Calculated properties

- Si3 Sn1 in Pm, monoclinic: GFN1-xTB (tight binding) volume of the unit cell 290.6 Å³, number of formula units Z 3
- Ge1 Mo2 Si7 W2 in I4mm, tetragonal: AM05 conventional cell volume 321.7 Å³, number of formula units Z 2, volume per atom 13.41 Å³
- Ge1 Ir1 U1 in Pnma, orthorhombic: GGA-PBE unit cell volume 225.5 Å³, number of atoms in the cell 12
- Ag2 Ca3 Ga2 in Pbcm, orthorhombic: r²SCAN conventional cell volume 676.2 Å³, number of formula units Z 4